Simulation summary

According to DFT-r2SCAN, AgCrIrO$_{6}$ (space group P$\bar{3}$1c, no. 163) has an Ag-site V$_{zz}$ of 5.53 ×10²¹ V/m², a Cr-site V$_{zz}$ of 1.55 ×10²¹ V/m², a Cr quadrupolar coupling magnitude of 5.62 MHz and a position of the highest-frequency peak in the chromium NQR spectrum of 2.88 MHz. At the DFT-r2SCAN level, MgPtAu$_{4}$ (space group C2/c, no. 15) shows a Mg-site V$_{zz}$ of -0.67 ×10²¹ V/m², a Mg-site field-gradient asymmetry parameter of 0.03, a Mg quadrupolar coupling magnitude of 3.23 MHz and a position of the highest-frequency peak in the magnesium NQR spectrum of 0.968 MHz. At the DFT-r2SCAN level, MgNi$_{9}$In$_{2}$ (space group R$\bar{3}$m, no. 166) shows a Mg-site V$_{zz}$ of 1.58 ×10²¹ V/m², a Mg-site field-gradient asymmetry parameter of 0.00, a Mg quadrupolar coupling magnitude of 7.58 MHz, a position of the highest-frequency peak in the magnesium NQR spectrum of 2.27 MHz, an In-site V$_{zz}$ of 4.56 ×10²¹ V/m² and an In-site field-gradient asymmetry parameter of 0.00. At the DFT-r2SCAN level, cubic BaTiO$_{3}$ (space group Pm$\bar{3}$m, no. 221) shows a Ba-site V$_{zz}$ of 0.00 ×10²¹ V/m², a Ti-site V$_{zz}$ of 0.00 ×10²¹ V/m², an O-site V$_{zz}$ of 2.92 ×10²¹ V/m², an O-site field-gradient asymmetry parameter of 0.00, an O quadrupolar coupling magnitude of 1.81 MHz and a position of the highest-frequency peak in the oxygen NQR spectrum of 0.542 MHz. At the DFT-r2SCAN level, CaBi2SnO6 (space group R3) shows a Ca-site V$_{zz}$ of 2.34 ×10²¹ V/m², a Ca-site field-gradient asymmetry parameter of 0.00, a Ca quadrupolar coupling magnitude of 2.31 MHz, a position of the highest-frequency peak in the calcium NQR spectrum of 0.495 MHz, a Sn-site V$_{zz}$ of 3.48 ×10²¹ V/m² and a Sn-site field-gradient asymmetry parameter of 0.00. According to DFT-r2SCAN, La$_{2}$Fe$_{3}$Al$_{9}$ (space group C2/c, no. 15) has a La-site V$_{zz}$ of 2.64 ×10²¹ V/m², a La-site field-gradient asymmetry parameter of 0.93, a La quadrupolar coupling magnitude of 13.2 MHz and a position of the highest-frequency peak in the lanthanum NQR spectrum of 2.56 MHz. At the DFT-r2SCAN level, Y2AgGa2 (space group P4/mbm) shows an Y-site V$_{zz}$ of -6.10 ×10²¹ V/m², an Y-site field-gradient asymmetry parameter of 0.42, an Ag-site V$_{zz}$ of 3.13 ×10²¹ V/m², an Ag-site field-gradient asymmetry parameter of 0.00, a Ga-site V$_{zz}$ of -8.68 ×10²¹ V/m² and a Ga-site field-gradient asymmetry parameter of 0.33. At the DFT-r2SCAN level, SrCa2ZnO4 (space group Cmcm) shows a Sr-site V$_{zz}$ of 2.36 ×10²¹ V/m², a Sr-site field-gradient asymmetry parameter of 0.23, a Sr quadrupolar coupling magnitude of 17.4 MHz, a position of the highest-frequency peak in the strontium NQR spectrum of 2.89 MHz, a Ca-site V$_{zz}$ of 1.55 ×10²¹ V/m² and a Ca-site field-gradient asymmetry parameter of 0.28. According to DFT-r2SCAN, LaRhAl$_{4}$Si$_{2}$ (space group P4/mmm, no. 123) has a La-site V$_{zz}$ of 4.98 ×10²¹ V/m², a La-site field-gradient asymmetry parameter of 0.00, a La quadrupolar coupling magnitude of 24.8 MHz, a position of the highest-frequency peak in the lanthanum NQR spectrum of 5.31 MHz, a Rh-site V$_{zz}$ of 1.81 ×10²¹ V/m² and a Rh-site field-gradient asymmetry parameter of 0.00. According to r2SCAN+rVV10, ScPSe$_{2}$S$_{2}$ (space group P$\bar{1}$, no. 2) has a Sc-site V$_{zz}$ of 1.70 ×10²¹ V/m², a Sc-site field-gradient asymmetry parameter of 0.32, a Sc quadrupolar coupling magnitude of 9.02 MHz, a position of the highest-frequency peak in the scandium NQR spectrum of 1.91 MHz, a P-site V$_{zz}$ of -1.36 ×10²¹ V/m² and a P-site field-gradient asymmetry parameter of 0.29. At the r2SCAN+rVV10 level, Au3Sn2Sb2 (space group C2/m) shows a Sn-site V$_{zz}$ of 10.7 ×10²¹ V/m², a Sn-site field-gradient asymmetry parameter of 0.09, a Sb-site V$_{zz}$ of -13.6 ×10²¹ V/m², a Sb-site field-gradient asymmetry parameter of 0.83, a Sb quadrupolar coupling magnitude of 178 MHz and a position of the highest-frequency peak in the antimony NQR spectrum of 48.5 MHz. At the DFT-r2SCAN level, SrAu$_{2}$GaAl (space group P4/nmm, no. 129) shows a Sr-site V$_{zz}$ of 1.23 ×10²¹ V/m², a Sr-site field-gradient asymmetry parameter of 0.00, a Sr quadrupolar coupling magnitude of 9.07 MHz, a position of the highest-frequency peak in the strontium NQR spectrum of 1.51 MHz, an Al-site V$_{zz}$ of -0.57 ×10²¹ V/m² and an Al-site field-gradient asymmetry parameter of 0.00. According to DFT-r2SCAN, Sr2AgSn2 (space group C2/m) has an Ag-site V$_{zz}$ of 7.24 ×10²¹ V/m² and an Ag-site field-gradient asymmetry parameter of 0.32. At the DFT-r2SCAN level, MgAu$_{7}$Ga$_{2}$Bi$_{2}$ (space group C2/m, no. 12) shows a Mg-site V$_{zz}$ of 0.23 ×10²¹ V/m², a Mg-site field-gradient asymmetry parameter of 0.02, a Mg quadrupolar coupling magnitude of 1.11 MHz, a position of the highest-frequency peak in the magnesium NQR spectrum of 0.334 MHz, a Ga-site V$_{zz}$ of -6.82 ×10²¹ V/m² and a Ga-site field-gradient asymmetry parameter of 0.16. According to DFT-r2SCAN, ZnSnTeO$_{6}$ (space group P$\bar{3}$1c, no. 163) has a Te-site V$_{zz}$ of 0.25 ×10²¹ V/m², a Te-site field-gradient asymmetry parameter of 0.00, an O-site V$_{zz}$ of 12.6 ×10²¹ V/m², an O-site field-gradient asymmetry parameter of 0.90, an O quadrupolar coupling magnitude of 7.79 MHz and a position of the highest-frequency peak in the oxygen NQR spectrum of 2.09 MHz. According to r2SCAN+U+rVV10, CsCuFe$_{2}$I$_{8}$ (space group C2/m, no. 12) has a Cs-site V$_{zz}$ of -5.64 ×10²¹ V/m², a Cs-site field-gradient asymmetry parameter of 0.59, a Cs quadrupolar coupling magnitude of 0.468 MHz, a position of the highest-frequency peak in the cesium NQR spectrum of 0.097 MHz, a Cu-site V$_{zz}$ of 1.43 ×10²¹ V/m² and a Cu-site field-gradient asymmetry parameter of 0.49. According to DFT-r2SCAN, NaLiPbO$_{3}$ (space group C2/m, no. 12) has a Na-site V$_{zz}$ of -0.21 ×10²¹ V/m², a Na-site field-gradient asymmetry parameter of 0.87, a Na quadrupolar coupling magnitude of 0.528 MHz, a position of the highest-frequency peak in the sodium NQR spectrum of 0.296 MHz, a Pb-site V$_{zz}$ of 7.30 ×10²¹ V/m² and a Pb-site field-gradient asymmetry parameter of 0.35. At the DFT-r2SCAN level, Zr$_{6}$Rh$_{5}$Zn (space group Immm, no. 71) shows a Zn-site V$_{zz}$ of -1.92 ×10²¹ V/m², a Zn-site field-gradient asymmetry parameter of 0.51, a Zn quadrupolar coupling magnitude of 5.65 MHz and a position of the highest-frequency peak in the zinc NQR spectrum of 1.62 MHz. According to DFT-r2SCAN, Ba$_{2}$Cu$_{2}$GaF$_{12}$ (space group P$\bar{1}$, no. 2) has a Ba-site V$_{zz}$ of 1.91 ×10²¹ V/m², a Ba-site field-gradient asymmetry parameter of 0.72, a Ba quadrupolar coupling magnitude of 10.9 MHz, a position of the highest-frequency peak in the barium NQR spectrum of 5.91 MHz, a Cu-site V$_{zz}$ of 7.56 ×10²¹ V/m² and a Cu-site field-gradient asymmetry parameter of 0.18. According to r2SCAN+U, LiCaMoF$_{6}$ (space group P4$_{2}$nm, no. 102) has a Li-site V$_{zz}$ of -0.036 ×10²¹ V/m², a Li-site field-gradient asymmetry parameter of 0.48, a Li quadrupolar coupling magnitude of 0.035 MHz, a position of the highest-frequency peak in the lithium NQR spectrum of 0.018 MHz, a Ca-site V$_{zz}$ of 2.48 ×10²¹ V/m² and a Ca-site field-gradient asymmetry parameter of 0.18. According to r2SCAN+rVV10, NbBS (space group P-3m1) has a Nb-site V$_{zz}$ of -3.91 ×10²¹ V/m², a Nb-site field-gradient asymmetry parameter of 0.00, a Nb quadrupolar coupling magnitude of 30.2 MHz, a position of the highest-frequency peak in the niobium NQR spectrum of 5.04 MHz, a B-site V$_{zz}$ of -0.26 ×10²¹ V/m² and a B-site field-gradient asymmetry parameter of 0.00. At the DFT-r2SCAN level, Ta3RhBe8 (space group P3m1) shows a Rh-site V$_{zz}$ of -2.26 ×10²¹ V/m² and a Rh-site field-gradient asymmetry parameter of 0.00. According to r2SCAN+U, Cs2TlVOF5 (space group I4mm) has a V-site V$_{zz}$ of 1.10 ×10²¹ V/m², a V-site field-gradient asymmetry parameter of 0.00, a V quadrupolar coupling magnitude of 1.38 MHz, a position of the highest-frequency peak in the vanadium NQR spectrum of 0.295 MHz, an O-site V$_{zz}$ of -1.67 ×10²¹ V/m² and an O-site field-gradient asymmetry parameter of 0.00. At the DFT-r2SCAN level, LaAgInGa$_{2}$ (space group I$\bar{4}$m2, no. 119) shows a La-site V$_{zz}$ of 5.43 ×10²¹ V/m², a La-site field-gradient asymmetry parameter of 0.00, a La quadrupolar coupling magnitude of 27.1 MHz, a position of the highest-frequency peak in the lanthanum NQR spectrum of 5.80 MHz, an Ag-site V$_{zz}$ of -5.84 ×10²¹ V/m² and an Ag-site field-gradient asymmetry parameter of 0.00.